Simulation summary

crystal & symmetry & functional & result \\
\hline
Ir$_{4}$NiPd & Amm2 & PBEsol+DMFT & electronic heat capacity coefficient γ 21.162 mJ/(mol K²) \\
ILa$_{5}$Pb$_{3}$ & P6$_{3}$/mcm & r²SCAN & energy above hull 0.0 meV/atom; cohesive energy 4.22 eV/atom; states at Fermi level 0.43 per eV per atom; unenhanced Sommerfeld coefficient 9.27 mJ/(mol K²); density 7.89 g/cm³; formation energy with spin-orbit coupling -0.974 eV/atom \\
PdSb & - & r²SCAN & volume change on forming from the elements -11.3 %; heat of formation -84.2 kJ/mol; energy above competing phases -6.6 kJ/mol \\
Ba$_{2}$O$_{21}$Se$_{2}$Ta$_{6}$ & C2/m & r²SCAN & vibrational entropy (50 K) 62 J/(mol K); vibrational entropy (100 K) 198 J/(mol K); vibrational entropy (200 K) 465 J/(mol K); vibrational entropy (298 K) 682 J/(mol K); vibrational entropy (600 K) 1144 J/(mol K); vibrational entropy (1000 K) 1519 J/(mol K) \\